DFT results

compound & symmetry & functional & superconducting temperature by anisotropic Eliashberg theory in r2SCAN [K] \\
\hline
Y4B5C4 & Immm & anisotropic Eliashberg theory in r2SCAN & 7.2 \\